First-principles data

According to r2SCAN+U, the (10-13) surface of Zn2Mo3O8 (P63mc) (remark: may be polar) has a surface energy of 1.30 J/m2.
At the HSE level, IrPtCuAl (Pmmm) (remark: without LO-TO splitting) shows a highest zone-center phonon of 291 cm-1.
At the r2SCAN+DMFT at 600 K with a fixed double counting, paramagnetic level, MgCu4Sn-type GdMgNi4 shows a paramagnet's gap by DMFT of 0.0 eV, a mass enhancement by DMFT of 1.44, an electronic heat capacity coefficient γ by DMFT, per formula unit of 12.5 mJ/(mol K²), a largest instantaneous local moment along one axis by DMFT of 0.97 μB and a paramagnet's largest lasting local moment along one axis by DMFT of 0.09 μB.
According to GGA-PBEsol, Ba4IPTe2 (I4/mmm) has a volume of 40.3 Å³/atom.
At the HSE level, NiCr2O4 (Ima2) shows an electronic permittivity of 4.68, a refractive index of 2.16, a birefringence of 0.042, a reflectance below the gap of 0.135 and an electronic polarisability of 9.50 Å³ per formula unit.
According to r2SCAN with HSE06 band edges, interstitial H in Bi2TeO6 (P21/c) (remark: further charges may be stable) has a zero phonon line (hole capture at charge -1) of 2.66 eV, a relaxation energy (hole capture at charge -1) of 1.22 eV, a mean phonon energy (hole capture at charge -1) of 59 meV, a classical barrier to nonradiative capture (hole capture at charge -1) of 0.43 eV, an emission peak if radiative (hole capture at charge -1) of 1.45 eV and an emission width at 300 K (hole capture at charge -1) of 0.70 eV.
At the r²SCAN level, the Mössbauer hyperfine parameters of 119Sn in Cs2F6RbSn (R-3m) shows a mean isomer shift against CaSnO3 or SnO2 of 2.09 mm/s.
At the r2SCAN+SOC level, a (100)-oriented surface of AuPdSb2Sn6 (C2) (slab thickness = 11.6 Å) (remark: doubtful: the cells may differ in a second way, such as a distortion that only some of them made, so their differences needn't come from the stated change) shows a work function of 4.21 eV.
According to r2SCAN+rVV10, amorphous tin germanium oxide (Ge/(Sn+Ge) = 0.3) (remark: a learned potential made the glass; this method failed its lab check; its conductivities tend to be low) has a Allen-Feldman thermal conductivity at 300 K of 0.708 W/(m K) and a thermal diffusivity at 300 K of 0.300 mm²/s.
According to r²SCAN, HO4ScSe (P-1) has an electron mass (at 13° from [110]) of 2.7 m_e, an electron mass (at 18° from c) of 3.3 m_e and an electron mass (at 22° from [1−10]) of 5.2 m_e.
According to r²SCAN, Mn4O8Sr (P21/c) has a bulk modulus of 89 GPa.
At the r2SCAN+rVV10 level, a (001)-oriented surface of CdMg2Se4Zn (I-42m) (top layer a half layer of Mg, then 2 Se) shows a calculated gap at face of 1.49 eV.